{"compound": "MgPt3O6", "space_group": "Cmmm, orthorhombic", "system": "Li at the Mg position (LiMg), 1 in 4", "method": "r²SCAN", "lattice constant a [Å]": 7.130, "lattice constant b [Å]": 9.972, "lattice constant c [Å]": 3.143, "mean distance from the doped site to its 8 nearest neighbours [Å]": 2.327, "change in volume per atom [%]": -0.282}
{"compound": "KNa2POS3", "space_group": "Cm, monoclinic", "system": "at 0.5 GPa", "method": "r²SCAN", "lattice constant a [Å]": 7.692, "lattice constant b [Å]": 9.535, "lattice constant c [Å]": 5.717, "density [g/cm³]": 2.200, "mean distance to the nearest neighbour [Å]": 2.098, "shortest distance from P to its first shell of neighbours [Å]": 1.531}
{"compound": "CoNi7Si2Ge2", "space_group": "Pm, monoclinic", "system": "-2% biaxial strain in the (010) plane", "method": "r²SCAN", "lattice constant a [Å]": 4.964, "lattice constant b [Å]": 3.773, "lattice constant c [Å]": 6.960, "density [g/cm³]": 8.550, "mean distance to the nearest neighbour [Å]": 2.307, "shortest distance from Ge to its first shell of neighbours [Å]": 2.298}
{"compound": "ZrP", "space_group": "R3m", "method": "r²SCAN", "lattice constant a [Å]": 3.678, "lattice constant c [Å]": 19.17}